formula; space group; functional; volume [Å³/atom]
SrMgZn2O4; Pmn21; r2SCAN meta-GGA; 13.6
Co₂WNb; P3̄; r2SCAN meta-GGA; 14.1